{"compound": "Ba2ZnSe2F2", "space_group": "P-4m2", "method": "DFT-r2SCAN", "electrons per atom (filled shells, F 2p)": 5.7, "band centre from the valence band top (filled shells, F 2p) [eV]": -4.53}
{"compound": "Zr3PbO", "space_group": "Cmcm", "method": "DFT-r2SCAN", "electrons per atom (filled shells, O 2p)": 4.8, "band centre from the Fermi level (filled shells, O 2p) [eV]": -7.18}